First-principles data

Q: What does r²SCAN give for Ba2LaAg5S6 (C2/m)?
A: The volume of the unit cell (Z = 2) is 671.7 Å³.

Q: What does vdW-DF3-opt2 give for La2PBr2 (R-3m)?
A: The unit-cell volume (hexagonal axes, Z = 3) is 462.9 Å³.

Task: estimate the PET-OMat-S (machine-learned potential) result for Pb2CdS2Se (P1).
Answer: unit cell volume 167.0 Å³, number of atoms in the cell 6 and volume per atom 27.84 Å³

Task: estimate the PBEsol result for BaAl2Se4 (I4/m).
Answer: cell volume 381.0 Å³ and number of atoms in the cell 14

Q: What does MACE-MPA-0 (machine-learned potential) give for NiPt3Si8 (Pm-3m)?
A: The volume of the conventional unit cell (Z = 1) is 188.6 Å³.

Task: estimate the MACE-MPA-0 (machine-learned potential) result for IrPd3Al4 (P4/mmm).
Answer: conventional cell volume 113.3 Å³ and number of formula units Z 1

Task: estimate the LDA result for Ag2CdSnSTe3 (Cm).
Answer: volume of the unit cell (16 atoms) 474.7 Å³

Task: estimate the LDA result for PtCu3 (Pm-3m).
Answer: unit cell volume (Z = 1) 47.87 Å³

Task: estimate the HSE06 result for Ti3HfCN3 (P4/mmm).
Answer: unit-cell volume 81.14 Å³ and number of formula units Z 1

Task: estimate the MACE-MPA-0 (machine-learned potential) result for PdAuNiSn (P3m1).
Answer: cell volume 75.85 Å³, number of atoms in the cell 4 and volume per atom 18.96 Å³

Q: What does MACE-MPA-0 (machine-learned potential) give for mercuric sulfate (F-43m)?
A: The volume of the unit cell (24 atoms) is 632.2 Å³ and the volume per atom is 26.34 Å³.

Task: estimate the HSE06 result for Zr2PbO2 (I4/mmm).
Answer: cell volume V 161.3 Å³ and number of atoms in the cell 10

Task: estimate the PBEsol result for Ca2Sr2SiGe (P-4m2).
Answer: volume of the unit cell 197.3 Å³ and number of formula units Z 1

Q: What does AM05 give for Ti2V3Rh (R-3m)?
A: The unit cell volume (hexagonal axes, 18 atoms) is 259.7 Å³ and the volume per atom is 14.43 Å³.

Task: estimate the SevenNet-0 (machine-learned potential) result for SrLa2Mg3Pd6Hg3 (F222).
Answer: volume of the unit cell 1329 Å³, number of atoms in the cell 60 and volume per atom 22.15 Å³

Task: estimate the PBEsol result for AlB2-type titanium diboride (P6/mmm).
Answer: unit cell volume (Z = 1) 25.12 Å³

Q: What does r2SCANh give for Ca7SnMo8O32 (I-4)?
A: The volume of the conventional unit cell (96 atoms) is 1252 Å³.

Task: estimate the HSE06 result for Li3Ba2NbN4 (C2/c).
Answer: unit cell volume 608.2 Å³, number of formula units Z 4 and volume per atom 15.21 Å³

Task: estimate the r²SCAN result for Cs2NaFe3As4 (Ibam).
Answer: unit cell volume 1160 Å³ and number of atoms in the cell 40

Q: What does r²SCAN give for ZrVSi (I4/mmm)?
A: The cell volume is 197.5 Å³ and the number of atoms in the cell is 12.

Task: estimate the MACE-MPA-0 (machine-learned potential) result for GaB2N3 (P3m1).
Answer: volume of the conventional unit cell (6 atoms) 45.60 Å³

Q: What does SevenNet-0 (machine-learned potential) give for LuRhH6 (R-3m)?
A: The unit cell volume (hexagonal axes, Z = 3) is 205.9 Å³ and the volume per atom is 8.577 Å³.

Task: estimate the PET-OMAD-S+D3(BJ) (machine-learned potential) result for Cd8Hg2Te3SSe6 (Pm).
Answer: unit cell volume (20 atoms) 572.7 Å³

Task: estimate the r²SCAN result for HfReSi (P-62m).
Answer: cell volume V 140.8 Å³ and number of formula units Z 3